- Sc4Ir7Co (C2/m): PET-OMat-S (machine-learned potential) unit cell volume (Z = 2) 395.4 Å³, volume per atom 16.47 Å³
- BaFe$_2$(AsO$_4$)$_2$ (P1): r2SCAN+U unit cell volume (13 atoms) 173.8 Å³, volume per atom 13.37 Å³
- Cd$_2$PbS$_3$ (I$\bar{4}$m2): PET-MAD-S 1.6 (machine-learned potential) unit cell volume 341.0 Å³, number of formula units Z 2
- Ca$_4$Cu$_4$Si$_3$ (Cmcm): r2SCAN meta-GGA unit cell volume 865.0 Å³, number of formula units Z 4